Simulation summary

Compound	Space group	Theory	Optical reflectivity R at 450 nm [%]	Optical reflectivity R at 550 nm [%]	Optical reflectivity R at 633 nm [%]	Optical reflectivity R at 650 nm [%]
In12RuLa4	Im-3m	DFT-r2SCAN	61	60	60	60
Sc6RhCu2	Immm	DFT-r2SCAN	47	57	57	57
Ga2PtPdSr	P4/nmm	DFT-r2SCAN	56	66	72	73
Y8SiSe3S3	R-3m	DFT-r2SCAN	26	35	42	46
Zn16AgCa2	R3m	DFT-r2SCAN	71	68	67	67
Al3ScLa12	P4/mmm	DFT-r2SCAN	70	71	70	70
Zn4Ni4Ca3	I-43m	DFT-r2SCAN	47	58	60	62
Pd20Ca3Si6	Fm-3m	DFT-r2SCAN	46	50	59	61
inverse Heusler NiFe2Si	-	DFT-r2SCAN	50	51	54	54
ZrTa2Mn3	P4/mmm	DFT-r2SCAN	59	58	56	56
PdCo2V2	P4/mbm	DFT-r2SCAN	64	62	59	59
Ti4TaNb2	P-1	DFT-r2SCAN	49	51	57	58
Zr4IrPt	P4/mcc	DFT-r2SCAN	50	56	60	61
Rh4Hf2MgLi	R-3m	DFT-r2SCAN	45	33	59	62
MoW6V	P4/mmm	DFT-r2SCAN	52	54	57	58
AlNiCe	P-62m	DFT-r2SCAN	57	51	53	54
Sr2ScAg3Sn4	P-4m2	DFT-r2SCAN	41	47	53	53
Ti4Rh15Sn	P4/mmm	DFT-r2SCAN	69	64	66	66
Zr3Sc2MgN6	C2/m	DFT-r2SCAN	18	5	28	43
GaRhPt2	Fmmm	DFT-r2SCAN	64	62	61	60
Cu2ScY	Amm2	DFT-r2SCAN	43	53	63	64
Al8Sr	I4/mmm	DFT-r2SCAN	81	81	79	79
SnPd8As2	C2/m	DFT-r2SCAN	50	55	60	60
PtMn2Nb	P4/mmm	DFT-r2SCAN	57	57	57	57